{"compound": "La2MgPd3Sn4", "space_group": "P-4m2", "method": "r2SCAN", "5d-projected local density of states at the Fermi level per eV per lanthanum atom": 0.55, "4f-projected local density of states at the Fermi level per eV per lanthanum atom": 0.098, "4d-projected local density of states at the Fermi level per eV per palladium atom": 0.21, "5s-projected local density of states at the Fermi level per eV per tin atom": 0.050, "5p-projected local density of states at the Fermi level per eV per tin atom": 0.38}